CuTi<sub>6</sub>Te<sub>2</sub> [P-62m]
functional: AM05
unit cell volume (Z = 1): 153.9 Å³

CaZn2O3 [P31m]
functional: r²SCAN
cell volume V: 161.9 Å³
number of atoms in the cell: 12

TiHf<sub>6</sub>C<sub>7</sub> [R-3m]
functional: GGA-PBEsol
cell volume (hexagonal axes, 42 atoms): 502.5 Å³

ordered LaOCl<sub>0.5</sub>I<sub>0.5</sub> [P4mm]
functional: LDA
remark: doubtful: it relaxed to a cell whose proportions differ from the given one's by over 8%
unit cell volume (6 atoms): 129.2 Å³